Simulation summary

r²SCAN run on monoclinic Pd6VTiSc4 (#12) (remark: doubtful; another spin order may be lower) finished: magnetic moment = 2.66 μB per formula unit
r²SCAN+rVV10 run on K2NiCl6 (Fm-3m) finished: total magnetic moment = 0.00 μB/formula unit
r²SCAN+rVV10 run on monoclinic Gd6Cs2N2Te7 (#12) (remark: the magnetic order is undecided) finished: magnetic moment = 0.00 μB/formula unit
GGA-PBEsol run on orthorhombic V2GaInAs4 (#38) (remark: another spin order may be lower) finished: total magnetic moment per formula unit = 3.93 μB
r²SCAN+rVV10 run on rhombohedral BiAu (#166) finished: magnetic moment per formula unit = 0.00 μB
r²SCAN+rVV10 run on monoclinic Cu3NaS2 (#12) finished: net magnetic moment = 0.00 μB/formula unit
r²SCAN run on orthorhombic VLiPO5 (remark: other calculations of this phase find no net moment) finished: total magnetic moment = 1.00 μB/formula unit
GGA-PBE run on CuAu-ordered copper indium disulfide (#115) finished: total magnetic moment = 0.00 μB/formula unit
r²SCAN run on cubic NpN (neptunium mononitride) (#225) (remark: another spin order may be lower) finished: magnetic moment per formula unit = 3.64 μB
GGA-PBEsol run on tetragonal Ba2Fe2O5 (dibarium ferrite) (#123) (remark: not the ground state) finished: net moment per formula unit = 7.04 μB
r²SCAN+rVV10 run on RuBe (Pm-3m) finished: magnetic moment = 0.00 μB/formula unit
r²SCAN run on tetragonal Fe4YbGe2 (#136) finished: magnetic moment per formula unit = 10.21 μB